DFT results

| compound | space group | theory | density [g/cc] | average nearest-neighbor distance ⟨dNN⟩ [Å] | a-axis lattice constant [Å] | unit cell dimension b [Å] | c-axis lattice parameter [Å] | angle β between the conventional lattice vectors a and c [degrees] |
|---|---|---|---|---|---|---|---|---|
| Ga3BiSe4Te2 | Cm | r2SCAN+rVV10 | 5.952 | 2.522 | 19.91 | 3.995 | 6.964 | 94.72 |